DFT results

WCo2GeSi2 (space group P4mm, no. 99) / GGA-PBEsol / cell volume V: 72.22 Å³ / number of atoms in the cell: 6